Computed values

compound & symmetry & theory & imaginary dielectric function ε2 (interband only) at 0.5 eV & imaginary dielectric function ε2 (interband only) at 0.75 eV & imaginary dielectric function ε2 (interband only) at 1 eV & imaginary dielectric function ε2 (interband only) at 1.25 eV & imaginary dielectric function ε2 (interband only) at 1.5 eV & imaginary dielectric function ε2 (interband only) at 2 eV \\
\hline
MoNi4Pt3 & I4/mmm, No. 139 & r2SCAN & 132 & 108 & 78 & 62 & 47 & 32 \\